Calculated properties

TiSiC2 in P-4m2 / PBE / cell volume V 47.51 Å³ / number of formula units Z 1